According to r2SCAN+rVV10, monoclinic KHIBr (No. 6) has a modulus of the hydrogen nuclear quadrupole coupling e²Qq/h of 0.074 MHz, a H NQR frequency ν_NQR (highest line) of 0.056 MHz, a Vzz(I) of 16.1 ×10²¹ V/m², an I quadrupolar asymmetry parameter ηQ of 0.10, a modulus of the iodine nuclear quadrupole coupling e²Qq/h of 267 MHz and an I NQR frequency ν_NQR (highest line) of 79.9 MHz. At the DFT (PBEsol) level, Au2PdIn (I4/mmm) shows a ρ × λ (directional average) of 9.153 10⁻¹⁶ Ω m², an ab-plane ρ × λ of 8.969 10⁻¹⁶ Ω m², a ρ × λ parallel to the c axis of 9.547 10⁻¹⁶ Ω m² and a Poisson's ratio (Voigt–Reuss–Hill average) of 0.417. According to r2SCAN+rVV10, trigonal Cs3CuHg2Cl9 (No. 164) has an average volume per atom of 27.2 Å³/atom. At the B1WC level, monoclinic nickel tungstate (NiWO4) (No. 13) ((010) in-plane biaxial strain of +0.75%) (remark: not the ground state) shows a computed E_gap of 2.96 eV. When unstrained NiWO4 (wolframite, P2/c) is measured, the band gap is 2.97 eV. At the r2SCAN meta-GGA level, Ta3Mo3ReOs (Ia-3) shows an E_f of -0.23 eV per atom. At the HSE06 hybrid DFT level, a (0 0 1) slab of monoclinic Zn2Sn2Sb3P (No. 5) (terminated by a half layer of Sb over Zn, from the bulk band edges) shows a valence band maximum below the vacuum level of 4.66 eV. At the r2SCAN+rVV10 level, cubic LuPtN (No. 216) shows a density of 14.35 g/cm³, an E_hull (compound itself excluded from the hull) of 913 meV atom⁻¹, an atomization energy per atom of 5.72 eV per atom and a total DOS at the Fermi energy of 0.23 per eV per atom. According to DFT (PBEsol), a neutral Fe vacancy in CsFe2S3 (C2/m) (24-atom cell) has a computed energy of the lowest unoccupied state relative to the highest occupied state of 0.000 eV. According to r2SCAN meta-GGA, orthorhombic niobium oxyphosphate (NbO(PO4)) (No. 33) has a lattice vibrational free energy at 50 K of 88 meV atom⁻¹, a lattice vibrational free energy at 100 K of 87 meV atom⁻¹, a lattice vibrational free energy at 200 K of 79 meV atom⁻¹, a lattice vibrational free energy at 298 K of 65 meV atom⁻¹, a lattice vibrational free energy at 600 K of -11 meV atom⁻¹ and a lattice vibrational free energy at 1000 K of -164 meV atom⁻¹. According to DD-RSH-CAM, W on Ta's site in LuTaO4 (I41/a) has a charge-state transition level (0/1+) referenced to the VBM of 4.39 eV, a charge-state transition level (0/1+) under the CBM of 2.85 eV, a charge-state transition level (1-/0) referenced to the VBM of 5.00 eV and a charge-state transition level (1-/0) under the CBM of 2.23 eV. According to r2SCAN+rVV10, triclinic GaBrF (No. 2) has an E_f of -1.67 eV per atom. At the r2SCAN+SOC level, n-type carriers in monoclinic Ca2TeO5 (No. 15) shows a Seebeck coefficient at 900 K and a carrier concentration of 1e+18 cm⁻³ of -567 μV K⁻¹, a Seebeck coefficient at 900 K and a carrier concentration of 1e+19 cm⁻³ of -370 μV K⁻¹, a Seebeck coefficient at 900 K and a carrier concentration of 1e+20 cm⁻³ of -185 μV K⁻¹ and a Seebeck coefficient at 900 K and a carrier concentration of 1e+21 cm⁻³ of -58 μV K⁻¹. At the r2SCAN+U level, monoclinic manganese(II) metaphosphate (MnP2O6) (No. 15) (600 K) shows a phonon frequency below which 50% of the heat is carried of 138 cm⁻¹ and a phonon frequency below which 90% of the heat is carried of 927 cm⁻¹. At the r2SCAN meta-GGA level, Ba5In2Sb (I4/mcm) shows a partial DOS of Ba 5d states at EF per eV and Ba atom of 0.48, a partial DOS of In 5s states at EF per eV and In atom of 0.022, a partial DOS of In 5p states at EF per eV and In atom of 0.65, a partial DOS of Sb 5s states at EF per eV and Sb atom of 0.004 and a partial DOS of Sb 5p states at EF per eV and Sb atom of 0.060. At the r2SCAN meta-GGA level, orthorhombic Cu2HgGeSe2S2 (No. 42) (300 K) shows a cubic anharmonic force as a percentage of the harmonic force at classical thermal displacements of 23, a four-phonon scattering as a percentage of all scattering of heat-carrying phonons of 27 and an off-diagonal contribution to lattice thermal conductivity in percent of 8. At the r2SCAN meta-GGA level, orthorhombic hafnium monosilicide (HfSi) (No. 63) shows a lightness in the CIE L*a*b* color space of 75, an a* (CIELAB colour) of 3, a CIELAB b* of 2 and a CIELAB chroma C* of 3.